DFT results

Task: estimate the r²SCAN+rVV10 result for C7H9NOS [No. 14].
Answer: volume of the unit cell 723.5 Å³ and number of atoms in the cell 76

Task: estimate the r2SCAN meta-GGA result for IrCu2Zn8 [No. 71].
Answer: unit cell volume 300.5 Å³ and number of formula units Z 2

Q: What does r2SCAN meta-GGA give for ZnIn4Sb4S [No. 160]?
A: The volume of the conventional unit cell (hexagonal axes, Z = 3) is 972.1 Å³ and the volume per atom is 32.40 Å³.

Task: estimate the DFT (PBE) result for TaOTe [No. 65].
Answer: unit cell volume (12 atoms) 225.8 Å³ and volume per atom 18.82 Å³

Q: What does DFT (PBEsol) give for C15 YRh2?
A: The unit cell volume is 412.6 Å³ and the number of atoms in the cell is 24.

Q: What does HSE06 hybrid DFT give for half-Heusler TaRuSb?
A: The unit cell volume is 229.9 Å³ and the number of formula units Z is 4.

Q: What does r2SCAN meta-GGA give for MgTiCuIn [No. 99]?
A: The volume of the unit cell (Z = 1) is 70.15 Å³ and the volume per atom is 17.54 Å³.

Q: What does DFT (PBEsol) give for AlGaN2 [No. 65]?
A: The unit cell volume is 182.3 Å³ and the number of formula units Z is 4.

Task: estimate the r2SCAN meta-GGA result for DyRu2BP [Cmcm].
Answer: volume of the unit cell 299.6 Å³ and number of atoms in the cell 20

Task: estimate the r2SCAN meta-GGA result for TiTaCSi [No. 160].
Answer: cell volume (hexagonal axes) 162.3 Å³, number of formula units Z 3 and volume per atom 13.52 Å³

Task: estimate the SevenNet-0 (machine-learned potential) result for LaNiRuGe2 [No. 22].
Answer: unit cell volume (Z = 4) 369.9 Å³

Task: estimate the PET-OMAD-S+D3(BJ) (machine-learned potential) result for tetragonal CaWO4.
Answer: conventional cell volume 298.5 Å³ and number of atoms in the cell 24

Task: estimate the PET-OMat-S (machine-learned potential) result for TiTaNb4N6 [No. 156].
Answer: volume of the conventional unit cell (12 atoms) 130.6 Å³ and volume per atom 10.88 Å³

Task: estimate the DFT (PBE) result for Zr3TiN4 [No. 47].
Answer: unit cell volume 92.61 Å³ and number of formula units Z 1

Q: What does r²SCAN+rVV10 give for Ca2CuTa3N6 [No. 166]?
A: The unit-cell volume (hexagonal axes) is 434.2 Å³ and the number of atoms in the cell is 36.

Q: What does r2SCAN meta-GGA give for BaAlSn3 [Pnma]?
A: The cell volume (20 atoms) is 609.8 Å³ and the volume per atom is 30.49 Å³.